Formula	Space group	System	Method	Result	experiment
Na2Ta4W5H11	I-4m2	-	r2SCAN meta-GGA	theoretical density 12.19 g/cm³; cohesive energy per atom 4.67 eV atom⁻¹; DOS at the Fermi level 0.17 per eV per atom	-
CaY2Sn2	P4/mbm, no. 127	-	DFT (PBE)	theoretical density 5.19 g/cm³; energy above the convex hull of competing phases 74 meV atom⁻¹; cohesive energy per atom 4.00 eV atom⁻¹; DOS at the Fermi level 0.58 per eV per atom	-
KScBr4	P21/c, no. 14	-	r2SCAN meta-GGA	theoretical density 3.32 g/cm³; energy above the convex hull of competing phases 54 meV atom⁻¹; cohesive energy per atom 3.64 eV atom⁻¹	-
MnAgSb	P4/nmm	-	r2SCAN meta-GGA	theoretical density 6.90 g/cm³; cohesive energy per atom 2.94 eV atom⁻¹	-
LiTi2Si2	P4/mbm, no. 127	-	r2SCAN meta-GGA	theoretical density 3.52 g/cm³; energy above the convex hull of competing phases 174 meV atom⁻¹; DOS at the Fermi level 0.51 per eV per atom	-
CdZnI4	Pm, no. 6	-	r²SCAN+rVV10	theoretical density 5.31 g/cm³; energy above the convex hull of competing phases 50 meV atom⁻¹; cohesive energy per atom 2.11 eV atom⁻¹	-
ScTi2Cu2Si3	Cmcm, no. 63	-	DFT (PBE)	theoretical density 4.90 g/cm³; cohesive energy per atom 5.01 eV atom⁻¹; DOS at the Fermi level 0.50 per eV per atom	-
Hf3Ta3C4Ge2	P3m1, no. 156	-	rev-vdW-DF2	theoretical density 10.22 g/cm³; average distance from each atom to its closest neighbor 2.167 Å; lattice constant a 3.381 Å; c-axis length 20.88 Å; mean first-shell distance at the Hf site 2.124 Å	-
NaSrAlP2	P21/c, no. 14	-	DFT (PBE)	theoretical density 2.83 g/cm³; energy above the convex hull of competing phases 11 meV atom⁻¹; cohesive energy per atom 3.43 eV atom⁻¹	-
magnesium antimonate	P-31m, no. 162	-	r2SCAN meta-GGA	theoretical density 5.75 g/cm³; energy above the convex hull of competing phases 72 meV atom⁻¹; cohesive energy per atom 4.53 eV atom⁻¹	MgSb2O6 (bystromite, P42/mnm): density = 5.7 g/cm³ (natural mineral)
KFe2F7	Immm, no. 71	-	DFT (PBE)	theoretical density 3.07 g/cm³; energy above the convex hull of competing phases 1 meV atom⁻¹; cohesive energy per atom 4.24 eV atom⁻¹	-
Y3MnN	Pm-3m, no. 221	-	r2SCAN meta-GGA	theoretical density 4.96 g/cm³; cohesive energy per atom 4.81 eV atom⁻¹; DOS at the Fermi level 0.698 per eV per atom	-
InLiZnS2	I-4m2, no. 119	-	DFT (PBEsol)	theoretical density 4.265 g/cm³; average distance from each atom to its closest neighbor 2.564 Å; lattice constant a 3.890 Å; c-axis length 12.93 Å; average of the 8 shortest interatomic distances from the In site 3.328 Å	-
Li2NiO3	C2/m, no. 12	no spin	r²SCAN+U	theoretical density 4.24 g/cm³	-
Li4MoO5	P-1	-	r2SCAN meta-GGA	theoretical density 3.85 g/cm³; cohesive energy per atom 4.90 eV atom⁻¹	-
beta-GaO(OH)	Pmn21	-	r²SCAN+U	theoretical density 5.41 g/cm³; energy above the convex hull of competing phases 14 meV atom⁻¹	GaO(OH) (orthorhombic, Pnma): density = 5.2 g/cm³
C3O3N3Br3	Fmm2, no. 42	-	rev-vdW-DF2	theoretical density 2.89 g/cm³	-
RbAuSnPo3	P4cc, no. 103	-	r²SCAN+rVV10	theoretical density 7.60 g/cm³; energy above the convex hull of competing phases 42 meV atom⁻¹; cohesive energy per atom 2.92 eV atom⁻¹	-
ZrCoAs	R3m, no. 160	-	r2SCAN meta-GGA	theoretical density 7.92 g/cm³; energy above the convex hull of competing phases 87 meV atom⁻¹; cohesive energy per atom 5.23 eV atom⁻¹; DOS at the Fermi level 0.03 per eV per atom	-
K4Au3F13	C2/m, no. 12	-	r2SCAN meta-GGA	theoretical density 4.42 g/cm³; cohesive energy per atom 3.27 eV atom⁻¹	-
NiSeO3	Pnma	-	r2SCAN meta-GGA	theoretical density 5.66 g/cm³; cohesive energy per atom 4.12 eV atom⁻¹	-
B2 cobalt aluminide	Pm-3m, no. 221	-	DFT (PBEsol)	theoretical density 6.344 g/cm³; average distance from each atom to its closest neighbor 2.444 Å; lattice constant a 2.823 Å; mean bond length at the Co site for 8-fold coordination 2.444 Å	density = 6.1 g/cm³, a = 2.854 Å (β)
PbCd(CO3)2	R-3	-	r2SCAN meta-GGA	theoretical density 5.59 g/cm³; energy above the convex hull of competing phases 16 meV atom⁻¹; cohesive energy per atom 5.10 eV atom⁻¹	-
Ti2SnO5	P21/c	-	r2SCAN meta-GGA	theoretical density 4.55 g/cm³; energy above the convex hull of competing phases 64 meV atom⁻¹; cohesive energy per atom 6.13 eV atom⁻¹	-
EuNi2B6	Cmmm	-	DFT (PBE)	theoretical density 6.62 g/cm³; energy above the convex hull of competing phases 114 meV atom⁻¹; cohesive energy per atom 5.77 eV atom⁻¹; DOS at the Fermi level 0.39 per eV per atom	-
GdCu	Pm-3m, no. 221	-	r2SCAN meta-GGA	theoretical density 8.63 g/cm³; energy above the convex hull of competing phases 13 meV atom⁻¹; cohesive energy per atom 4.12 eV atom⁻¹; DOS at the Fermi level 0.51 per eV per atom	-
Mg2Zr	P-3m1	-	r2SCAN meta-GGA	theoretical density 3.45 g/cm³; energy above the convex hull of competing phases 67 meV atom⁻¹; cohesive energy per atom 2.99 eV atom⁻¹; DOS at the Fermi level 0.51 per eV per atom	-
NH5VSe2O7	P21/m, no. 11	-	r2SCAN meta-GGA	theoretical density 3.41 g/cm³; energy above the convex hull of competing phases 65 meV atom⁻¹; cohesive energy per atom 3.99 eV atom⁻¹	-
UNpO6	Fm-3m	-	r2SCAN meta-GGA	theoretical density 6.78 g/cm³; cohesive energy per atom 6.44 eV atom⁻¹	-
Rb2AgAuI6	P21/c	-	r²SCAN+rVV10	theoretical density 5.24 g/cm³; energy above the convex hull of competing phases 0 meV atom⁻¹; cohesive energy per atom 2.52 eV atom⁻¹	-
CrSeCl	F-43m, no. 216	-	DFT (PBE)	theoretical density 4.06 g/cm³; energy above the convex hull of competing phases 3 meV atom⁻¹; cohesive energy per atom 3.54 eV atom⁻¹	-
Rb3Au3Sb2	R-3m, no. 166	-	r2SCAN meta-GGA	theoretical density 6.73 g/cm³; cohesive energy per atom 2.75 eV atom⁻¹	-